First-principles data

- La2MgZn4Ga3 (P-4m2), (001) face, terminated by La over Ga and, on the other side, terminated by Zn over MgGa: r2SCAN meta-GGA γ_avg 1.24 J/m², tensile surface stress averaged over both faces and all in-plane directions -0.1 N/m
- HfTi2Pd4Sb4 (I-42m), (101) face, terminated by a half-occupied layer of Sb over Pd: r2SCAN meta-GGA γ_avg 1.29 J/m², tensile surface stress averaged over both faces and all in-plane directions 1.2 N/m
- Fe2MoAl (Fm-3m), (100) surface, ending in MoAl over 2 Fe and, on the other side, ending in 2 Fe over MoAl: r2SCAN meta-GGA γ_avg 2.66 J/m², tensile surface stress averaged over both faces and all in-plane directions 3.1 N/m
- TaRuPd2 (P4/mmm), (100) face, terminated by TaPd over RuPd and, on the other side, terminated by RuPd over TaPd: r2SCAN meta-GGA γ_avg 2.52 J/m², tensile surface stress averaged over both faces and all in-plane directions 2.4 N/m
- L21 Rh2MnAl, (100) face, terminated by 2 Rh over MnAl and, on the other side, terminated by MnAl over 2 Rh: r2SCAN meta-GGA γ_avg 2.52 J/m², tensile surface stress averaged over both faces and all in-plane directions 1.3 N/m
- Mg4Pt3Au (P4/mmm), (101) face, terminated by Pt over Mg and Au and, on the other side, terminated by Mg over Pt and Mg: r2SCAN meta-GGA γ_avg 1.61 J/m², tensile surface stress averaged over both faces and all in-plane directions 1.3 N/m
- HfTiN (Cmmm), (110) face, terminated by a half-occupied layer of Ti over N and, on the other side, terminated by a half-occupied layer of Ti over Hf: r2SCAN meta-GGA γ_avg 2.68 J/m², tensile surface stress averaged over both faces and all in-plane directions 2.2 N/m
- YPd2Si2 (I4/mmm), (101) face, terminated by Y over Pd and, on the other side, terminated by Pd over Si: r2SCAN meta-GGA γ_avg 1.66 J/m², tensile surface stress averaged over both faces and all in-plane directions 0.8 N/m
- Pd3B (P6322), (10-10) face, terminated by 2 Pd over Pd2B and, on the other side, terminated by Pd2B over Pd2B: r2SCAN meta-GGA γ_avg 1.70 J/m², tensile surface stress averaged over both faces and all in-plane directions 1.2 N/m
- La6Ni6P17 (I-43m), (211) face, terminated by 2 P over La and, on the other side, terminated by 2 La over Ni2P: r2SCAN meta-GGA γ_avg 1.22 J/m², tensile surface stress averaged over both faces and all in-plane directions 0.9 N/m
- HfZr2NiIr2Ga3 (Amm2), (131) face, terminated by NiGa over ZrGa2 and, on the other side, terminated by 2 Ir over HfZr: r2SCAN meta-GGA γ_avg 1.77 J/m², tensile surface stress averaged over both faces and all in-plane directions 2.2 N/m
- Ba6ZrO8 (Fm-3m), (100) surface, ending in O over Ba4O2 and, on the other side, ending in Ba2ZrO4 over O: r2SCAN meta-GGA γ_avg 0.43 J/m², energy of filled surface states above the top of the valence band 0.40 eV, tensile surface stress averaged over both faces and all in-plane directions 0.9 N/m
- Y6P5Se (C2/m), (010) face, terminated by Y2PSe over Y2P2 and, on the other side, terminated by Y2P2 over Y2P2: r2SCAN meta-GGA γ_avg 1.47 J/m², tensile surface stress averaged over both faces and all in-plane directions 1.0 N/m
- AlAsO4 (P3121), (10-10) face, terminated by a half-occupied layer of AlAs over 2 O: r2SCAN meta-GGA γ_avg 1.25 J/m², energy of filled surface states above the top of the valence band 2.12 eV, unoccupied surface-state position below the conduction band edge 0.21 eV, tensile surface stress averaged over both faces and all in-plane directions 1.0 N/m
- La2In (P-6m2), (0001) surface, ending in LaIn over La and, on the other side, ending in La over LaIn: r2SCAN meta-GGA γ_avg 0.83 J/m², tensile surface stress averaged over both faces and all in-plane directions 1.4 N/m
- LaAgIn2 (Cmcm), (001) surface, ending in half a plane of In over In and, on the other side, ending in half a plane of In over LaAg: r2SCAN meta-GGA γ_avg 0.98 J/m², tensile surface stress averaged over both faces and all in-plane directions 1.2 N/m
- CuHg2GaSe4 (I-4), (001) face, terminated by CuHg over 2 Se and, on the other side, terminated by 2 Se over HgGa: r²SCAN+rVV10 γ_avg 0.70 J/m², tensile surface stress averaged over both faces and all in-plane directions 0.9 N/m
- CaMn4Al8 (I4/mmm), (100) face, terminated by Al over Al and 4 Mn and, on the other side, terminated by CaAl4 over Al: r2SCAN meta-GGA γ_avg 1.34 J/m², tensile surface stress averaged over both faces and all in-plane directions 0.6 N/m
- Mg5Pt4Au (P4/mmm), (100) surface, ending in 5 Mg over Pt4Au and, on the other side, ending in Pt4Au over 5 Mg: r2SCAN meta-GGA γ_avg 1.76 J/m², tensile surface stress averaged over both faces and all in-plane directions 0.9 N/m
- ZrMn4Al8 (I4/mmm), (110) face, terminated by 2 Mn over 2 Al and, on the other side, terminated by 2 Al over 2 Al and ZrMn2: r2SCAN meta-GGA γ_avg 1.81 J/m², tensile surface stress averaged over both faces and all in-plane directions 1.3 N/m
- NbIrS4 (Pmn21), (013) face, terminated by S over S, NbS (out of Nb2S), a half-occupied layer of S, S, IrS (out of IrS2), Nb, S and Ir2S2 and, on the other side, terminated by S over S (out of IrS2), a half-occupied layer of S, Nb (out of Nb2S), S, IrS, NbS and S: r²SCAN+rVV10 γ_avg 0.34 J/m², tensile surface stress averaged over both faces and all in-plane directions 0.4 N/m
- MnSnGeO6 (P42nm), (101) face, terminated by O over MnO and, on the other side, terminated by O over GeO: r²SCAN+U γ_avg 1.35 J/m², energy of filled surface states above the top of the valence band 0.70 eV, tensile surface stress averaged over both faces and all in-plane directions -1.5 N/m